First-principles data

## Fe3NbV2(PO4)6 (space group R3)
r²SCAN+U results
formation energy: -2.40 eV/atom

## SrCaGa4 (space group Immm)
r²SCAN results
interband ε2 (0.5 eV): 14
interband ε2 (0.75 eV): 18
interband ε2 (1 eV): 16
interband ε2 (1.25 eV): 11
interband ε2 (1.5 eV): 8.5
interband ε2 (2 eV): 19

## MnCo2Al4 (space group R-3m)
r²SCAN results
volume: 13.2 Å³/atom

## NiRh5Al6 (space group Immm)
r²SCAN results
hydrostatic bulk modulus: 205 GPa

## Zn3HfRh8 (space group P3m1)
GGA-PBEsol results
remark: without LO-TO splitting
highest zone-center phonon: 359 cm-1

## amorphous HfSiO4, electrons trapped by the film itself, mean over sites
HSE results
remark: this method failed its lab check; a learned potential made the glass
transition level above valence band (0/-1): 5.36 eV
transition level below conduction band (0/-1): 0.58 eV
transition level above valence band (-1/-2): 5.23 eV
transition level below conduction band (-1/-2): 0.71 eV
transition level above valence band (0/-2): 5.29 eV
transition level below conduction band (0/-2): 0.64 eV

## LiCl (100) (Fm-3m) covered by MoTe2 (001) (P2_1/m)
r²SCAN+rVV10 results
shortest distance across: 3.62 Å
interface dipole: 0.0497 eV

## Cs2K2CdAsP (space group R3m)
MS2 results
remark: doubtful: it includes the strain energy of another functional's geometry
formation energy: -0.39 eV/atom